First-principles data

tetragonal lanthanum zirconium arsenide La<sub>4</sub>ZrAs<sub>5</sub> [I4] / r²SCAN+rVV10 / Im ε<sub>inter</sub> at ħω = 0.5 eV 7.5 / Im ε<sub>inter</sub> at ħω = 0.75 eV 2.4 / Im ε<sub>inter</sub> at ħω = 1 eV 1.1 / Im ε<sub>inter</sub> at ħω = 1.25 eV 4.0 / Im ε<sub>inter</sub> at ħω = 1.5 eV 8.2 / Im ε<sub>inter</sub> at ħω = 2 eV 11
La2Ir9Al16 [Immm] / r2SCAN meta-GGA / Im ε<sub>inter</sub> at ħω = 3 eV 13 / Im ε<sub>inter</sub> at ħω = 5 eV 9.5
LaPd2Zn10 [Fmmm] / r2SCAN meta-GGA / Im ε<sub>inter</sub> at ħω = 0.5 eV 142 / Im ε<sub>inter</sub> at ħω = 0.75 eV 79 / Im ε<sub>inter</sub> at ħω = 1 eV 43 / Im ε<sub>inter</sub> at ħω = 1.25 eV 28 / Im ε<sub>inter</sub> at ħω = 1.5 eV 21 / Im ε<sub>inter</sub> at ħω = 2 eV 15
rhombohedral CaPdAu<sub>2</sub>Ga<sub>4</sub> intermetallic [R-3m] / r2SCAN meta-GGA / Im ε<sub>inter</sub> at ħω = 0.5 eV 47 / Im ε<sub>inter</sub> at ħω = 0.75 eV 16 / Im ε<sub>inter</sub> at ħω = 1 eV 27 / Im ε<sub>inter</sub> at ħω = 1.25 eV 29 / Im ε<sub>inter</sub> at ħω = 1.5 eV 25 / Im ε<sub>inter</sub> at ħω = 2 eV 26